First-principles data

PET-OMAD-S (machine-learned potential) predicts that rhombohedral CuSnAsTe (space group R3m) has a conventional cell volume (hexagonal axes, 12 atoms) of 321.0 Å³. PBE+D3(BJ) predicts that monoclinic WMoTe4 (space group Cm) has a volume of the conventional unit cell of 292.3 Å³, a number of formula units Z of 2 and a volume per atom of 24.36 Å³. PBE gives trigonal HgZnSe2 (space group P3m1) a volume of the unit cell of 542.0 Å³ and a number of formula units Z of 5. PBE gives monoclinic Si8C7Ge (space group Pm) a cell volume (16 atoms) of 184.4 Å³ and a volume per atom of 11.52 Å³. WC gives tetragonal plumbic oxide (PbO2) (space group I41/amd) a unit cell volume (Z = 4) of 203.7 Å³ and a volume per atom of 16.98 Å³. r2SCAN+rVV10 predicts that monoclinic Ag3PtI2Cl6 (space group C2/m) has a unit-cell volume (24 atoms) of 598.8 Å³ and a volume per atom of 24.95 Å³. optB86b-vdW predicts that tsumoite (bismuth monotelluride) has a volume of the unit cell of 416.4 Å³, a number of atoms in the cell of 12 and a volume per atom of 34.70 Å³. r2SCAN gives rhombohedral TbIn3F6 (space group R3) a unit cell volume (hexagonal axes) of 612.3 Å³, a number of atoms in the cell of 30 and a volume per atom of 20.41 Å³.